Calculated properties

## rhombohedral V2Ti2C3 in R3m, rhombohedral
r²SCAN results
unit cell volume (hexagonal axes, 21 atoms): 223.4 Å³